1. RbLiMoCl6 (space group C2, no. 5): r2SCAN+U+rVV10 electron m* at 7° relative to [101] 12 mₑ
2. Na3Sc(PO4)2 (space group C2/m, no. 12): r²SCAN electron m* (∥ b) 2.4 mₑ, a-axis electron effective mass 4.0 mₑ, me*[001] 19 mₑ
3. C10H13NaO9 (space group P-1, no. 2): r2SCAN+rVV10 me* (20° from [001]) 22 mₑ, electron m* at 19° relative to [1−10] 28 mₑ
4. CuNpBr6 (space group C2, no. 5): r2SCAN+rVV10 me* (3° from [001]) 4.1 mₑ, electron m* (∥ b) 19 mₑ, effective mass of electrons at an angle of 3° to the normal of the (100) plane 30 mₑ